{"compound": "rhombohedral Ba₃O₆RhY", "space_group": "R-3c", "system": "at 300 kelvin", "method": "r²SCAN", "median mean free path Λ of thermal energy carriers [nm]": 32, "median group velocity of heat-carrying phonons [km s⁻¹]": 2.7, "median heat-carrier lifetime [ps]": 11}
{"compound": "triclinic CrMgO₈P₂Sr", "space_group": "P-1", "system": "at 600 kelvin", "method": "r2SCAN+U", "median mean free path Λ of thermal energy carriers [nm]": 5.1, "median group velocity of heat-carrying phonons [km s⁻¹]": 3.0, "median heat-carrier lifetime [ps]": 1.6}
{"compound": "rhombohedral AlGeS", "space_group": "R-3m", "system": "at 600 kelvin", "method": "r2SCAN+rVV10", "median mean free path Λ of thermal energy carriers [nm]": 34, "median group velocity of heat-carrying phonons [km s⁻¹]": 2.8, "median heat-carrier lifetime [ps]": 12}
{"compound": "CuAu-ordered CuAlSe2", "space_group": "P-4m2", "system": "at 300 K", "method": "r2SCAN+rVV10", "median mean free path Λ of thermal energy carriers [nm]": 11, "median group velocity of heat-carrying phonons [km s⁻¹]": 1.9, "median heat-carrier lifetime [ps]": 6.4}
{"compound": "hexagonal Sc₅Si₃", "space_group": "P6₃/mcm", "system": "at 600 kelvin", "method": "r²SCAN", "median mean free path Λ of thermal energy carriers [nm]": 20, "median group velocity of heat-carrying phonons [km s⁻¹]": 4.4, "median heat-carrier lifetime [ps]": 3.9}
{"compound": "rhombohedral Cr₂MnO₆Sn", "space_group": "R3", "system": "at 600 kelvin", "method": "r2SCAN+U", "median mean free path Λ of thermal energy carriers [nm]": 47, "median group velocity of heat-carrying phonons [km s⁻¹]": 3.7, "median heat-carrier lifetime [ps]": 10}
{"compound": "orthorhombic MgSb₂Sr₂", "space_group": "Cmc2₁", "system": "at 600 kelvin", "method": "r2SCAN+rVV10", "median mean free path Λ of thermal energy carriers [nm]": 11, "median group velocity of heat-carrying phonons [km s⁻¹]": 1.8, "median heat-carrier lifetime [ps]": 5.3}
{"compound": "AlB2-type niobium diboride", "system": "at 600 kelvin", "method": "r²SCAN", "median mean free path Λ of thermal energy carriers [nm]": 48, "median group velocity of heat-carrying phonons [km s⁻¹]": 4.0, "median heat-carrier lifetime [ps]": 12}
{"compound": "monoclinic FeS₆Ta₂", "space_group": "Cm", "system": "at 600 kelvin", "method": "r2SCAN+rVV10", "median mean free path Λ of thermal energy carriers [nm]": 76, "median group velocity of heat-carrying phonons [km s⁻¹]": 2.9, "median heat-carrier lifetime [ps]": 21}
{"compound": "tetragonal Au₂O₈Sr₅", "space_group": "I4/mmm", "system": "at 600 kelvin", "method": "r²SCAN", "median mean free path Λ of thermal energy carriers [nm]": 9.5, "median group velocity of heat-carrying phonons [km s⁻¹]": 2.8, "median heat-carrier lifetime [ps]": 3.2}
{"compound": "triclinic GeSi₇Ti₄", "space_group": "P-1", "system": "at 600 kelvin", "method": "r²SCAN", "median mean free path Λ of thermal energy carriers [nm]": 19, "median group velocity of heat-carrying phonons [km s⁻¹]": 4.0, "median heat-carrier lifetime [ps]": 4.6}
{"compound": "orthorhombic CoCsS₃Tm", "space_group": "Cmcm", "system": "at 600 kelvin", "method": "r2SCAN+rVV10", "median mean free path Λ of thermal energy carriers [nm]": 7.9, "median group velocity of heat-carrying phonons [km s⁻¹]": 1.7, "median heat-carrier lifetime [ps]": 4.9}
{"compound": "LaMg2TaN4", "space_group": "Pmn21", "system": "at 300 K", "method": "r²SCAN", "median mean free path Λ of thermal energy carriers [nm]": 120, "median group velocity of heat-carrying phonons [km s⁻¹]": 2.8, "median heat-carrier lifetime [ps]": 32}
{"compound": "orthorhombic AlCuS₄Sn", "space_group": "Imma", "system": "at 600 kelvin", "method": "r²SCAN", "median mean free path Λ of thermal energy carriers [nm]": 50, "median group velocity of heat-carrying phonons [km s⁻¹]": 3.1, "median heat-carrier lifetime [ps]": 14}
{"compound": "trigonal CoO₆TeTi", "space_group": "P-31c", "system": "at 300 kelvin", "method": "r2SCAN+U", "median mean free path Λ of thermal energy carriers [nm]": 34, "median group velocity of heat-carrying phonons [km s⁻¹]": 3.3, "median heat-carrier lifetime [ps]": 8.8}
{"compound": "K2ZrO3", "space_group": "Pnma", "system": "at 300 K", "method": "r²SCAN", "median mean free path Λ of thermal energy carriers [nm]": 4.2, "median group velocity of heat-carrying phonons [km s⁻¹]": 2.9, "median heat-carrier lifetime [ps]": 1.1}
{"compound": "orthorhombic bismuth selenochloride (BiSeCl)", "space_group": "Pnma", "system": "at 300 kelvin", "method": "r2SCAN+rVV10", "median mean free path Λ of thermal energy carriers [nm]": 11, "median group velocity of heat-carrying phonons [km s⁻¹]": 1.3, "median heat-carrier lifetime [ps]": 9.8}
{"compound": "Ga2Se2S", "space_group": "I41md", "system": "at 300 K", "method": "r2SCAN+rVV10", "median mean free path Λ of thermal energy carriers [nm]": 41, "median group velocity of heat-carrying phonons [km s⁻¹]": 2.0, "median heat-carrier lifetime [ps]": 19}
{"compound": "monoclinic S₆TiZr₂", "space_group": "C2/m", "system": "at 300 kelvin", "method": "r2SCAN+rVV10", "median mean free path Λ of thermal energy carriers [nm]": 58, "median group velocity of heat-carrying phonons [km s⁻¹]": 3.3, "median heat-carrier lifetime [ps]": 18}
{"compound": "Li2BeSiS4", "space_group": "I-4", "system": "at 600 K", "method": "r²SCAN", "median mean free path Λ of thermal energy carriers [nm]": 33, "median group velocity of heat-carrying phonons [km s⁻¹]": 3.5, "median heat-carrier lifetime [ps]": 8.5}
{"compound": "cubic Ga₄Mn", "space_group": "Im-3m", "system": "at 600 kelvin", "method": "r²SCAN", "median mean free path Λ of thermal energy carriers [nm]": 10, "median group velocity of heat-carrying phonons [km s⁻¹]": 2.5, "median heat-carrier lifetime [ps]": 4.9}
{"compound": "trigonal CoO₆TeY", "space_group": "P-31c", "system": "at 300 kelvin", "method": "r2SCAN+U", "median mean free path Λ of thermal energy carriers [nm]": 50, "median group velocity of heat-carrying phonons [km s⁻¹]": 3.4, "median heat-carrier lifetime [ps]": 14}
{"compound": "B20 GeRu", "space_group": "P2₁3", "system": "at 600 kelvin", "method": "r²SCAN", "median mean free path Λ of thermal energy carriers [nm]": 15, "median group velocity of heat-carrying phonons [km s⁻¹]": 2.7, "median heat-carrier lifetime [ps]": 5.0}
{"compound": "orthorhombic ytterbium(II) bromide (YbBr₂)", "space_group": "Pbcn", "system": "at 300 kelvin", "method": "r2SCAN+rVV10", "median mean free path Λ of thermal energy carriers [nm]": 15, "median group velocity of heat-carrying phonons [km s⁻¹]": 1.2, "median heat-carrier lifetime [ps]": 12}
{"compound": "CeSiO4", "space_group": "I41/amd", "system": "at 300 K", "method": "r²SCAN", "median mean free path Λ of thermal energy carriers [nm]": 37, "median group velocity of heat-carrying phonons [km s⁻¹]": 3.5, "median heat-carrier lifetime [ps]": 10}
{"compound": "rhombohedral Ga₄HgSb₄Te", "space_group": "R3m", "system": "at 600 kelvin", "method": "r2SCAN+rVV10", "median mean free path Λ of thermal energy carriers [nm]": 9.6, "median group velocity of heat-carrying phonons [km s⁻¹]": 1.7, "median heat-carrier lifetime [ps]": 5.7}
{"compound": "monoclinic O₈P₂ScV", "space_group": "C2/m", "system": "at 600 kelvin", "method": "r2SCAN+U", "median mean free path Λ of thermal energy carriers [nm]": 16, "median group velocity of heat-carrying phonons [km s⁻¹]": 3.9, "median heat-carrier lifetime [ps]": 3.5}
{"compound": "tetragonal Ba₃FeO₇Sb", "space_group": "I4mm", "system": "at 300 kelvin", "method": "r2SCAN+U", "median mean free path Λ of thermal energy carriers [nm]": 33, "median group velocity of heat-carrying phonons [km s⁻¹]": 2.6, "median heat-carrier lifetime [ps]": 13}
{"compound": "CrZrSbO6", "space_group": "P42nm", "system": "at 600 K", "method": "r2SCAN+U", "median mean free path Λ of thermal energy carriers [nm]": 25, "median group velocity of heat-carrying phonons [km s⁻¹]": 3.9, "median heat-carrier lifetime [ps]": 6.0}
{"compound": "CdI2-type hafnium diselenide", "system": "at 600 kelvin", "method": "r2SCAN+rVV10", "median mean free path Λ of thermal energy carriers [nm]": 32, "median group velocity of heat-carrying phonons [km s⁻¹]": 2.5, "median heat-carrier lifetime [ps]": 11}
{"compound": "LaNiO2(O2)", "space_group": "P-1", "system": "at 300 K", "method": "r2SCAN+U", "median mean free path Λ of thermal energy carriers [nm]": 20, "median group velocity of heat-carrying phonons [km s⁻¹]": 2.7, "median heat-carrier lifetime [ps]": 7.0}
{"compound": "Na6MnS4", "space_group": "P63mc", "system": "at 300 K", "method": "r²SCAN", "median mean free path Λ of thermal energy carriers [nm]": 16, "median group velocity of heat-carrying phonons [km s⁻¹]": 2.4, "median heat-carrier lifetime [ps]": 6.4}